Calculated properties

r2SCAN+rVV10 predicts that Pd3S(001) grown on Lu(10-10) has a shortest interatomic distance across the interface of 2.65 angstrom.
DFT (PBEsol) predicts that Na2CaSnSTe3 (space group Cm, no. 8) (remark: doubtful) has an ε(0) of 8.
PBEsol on HSE06 bands + spin-orbit coupling predicts that electrons in GaAl3Sb4 (space group P-43m) has a highest phonon energy ħω_max of 41 meV.
DFT (r2SCAN) gives InSn2 (space group C2/m, no. 12) a volume of 27 Å³ per atom.